Simulation summary

Compound; Space group; Method; Result
Pu2Rb2F7; No. 65; r²SCAN+U; site-projected magnetic moment of Pu 4.83 Bohr magnetons
RuNpBa2O6; No. 225; r²SCAN+U; "site-projected magnetic moment of Np 2.43 Bohr magnetons; site-projected magnetic moment of Ru -1.05 Bohr magnetons; site-projected magnetic moment of O -0.08 Bohr magnetons"
CoTiSi; No. 62; r2SCAN; "site-projected magnetic moment of Ti 0.15 Bohr magnetons; site-projected magnetic moment of Co 0.67 Bohr magnetons"
NpKF6; No. 163; r²SCAN+U; site-projected magnetic moment of Np 1.78 Bohr magnetons
Cr2ScB6; No. 191; r2SCAN; "site-projected magnetic moment of Sc -0.13 Bohr magnetons; site-projected magnetic moment of Cr 1.86 Bohr magnetons; site-projected magnetic moment of B -0.03 Bohr magnetons"
NbTa3Ti; No. 12; r2SCAN; "site-projected magnetic moment of Ti 0.28 Bohr magnetons; site-projected magnetic moment of Nb -0.05 Bohr magnetons"
CuBaO2; No. 152; r2SCAN; "site-projected magnetic moment of Cu 0.56 Bohr magnetons; site-projected magnetic moment of O 0.19 Bohr magnetons"
VWMn4; F-43m; r2SCAN; "site-projected magnetic moment of V 0.89 Bohr magnetons; site-projected magnetic moment of W -0.05 Bohr magnetons"
IrNi2Sr; No. 166; r2SCAN; "site-projected magnetic moment of Ni 0.35 Bohr magnetons; site-projected magnetic moment of Ir 0.36 Bohr magnetons"
AuMn4C2As; No. 187; r2SCAN; "site-projected magnetic moment of Au 0.05 Bohr magnetons; site-projected magnetic moment of C -0.08 Bohr magnetons; site-projected magnetic moment of As 0.07 Bohr magnetons"
CrHgAsO6; No. 149; r²SCAN+U; "site-projected magnetic moment of Cr 1.11 Bohr magnetons; site-projected magnetic moment of O -0.05 Bohr magnetons"
VFe2Co; P4/mmm; r2SCAN; "site-projected magnetic moment of V -1.55 Bohr magnetons; site-projected magnetic moment of Fe 2.70 Bohr magnetons; site-projected magnetic moment of Co 1.87 Bohr magnetons"
Ga2Ba8Ge; No. 12; r2SCAN; "site-projected magnetic moment of Ga -0.12 Bohr magnetons; site-projected magnetic moment of Ge -0.12 Bohr magnetons"
K2PbCu(NO2)6; Fmmm; r2SCAN; site-projected magnetic moment of Cu 0.54 Bohr magnetons
Y2RhPt9; P4/mmm; r2SCAN; site-projected magnetic moment of Rh 1.12 Bohr magnetons
V2EuCaO6; No. 31; r²SCAN+U; site-projected magnetic moment of Eu 6.32 Bohr magnetons